Simulation summary

Q: What does r2SCAN meta-GGA give for Pb₃ZrTi₂O₉ (space group Cm)?
A: The spontaneous electric polarisation (P_s) is 93.0 μC/cm2, the upper bound on the polarization switching barrier is 22.5 meV per atom, the polar well depth ΔE per atom (upper bound) is 22.5 meV per atom, the upper bound on the ideal switching field is 4.7 MV/cm and the E_nonpolar − E_polar is 22.5 meV per atom.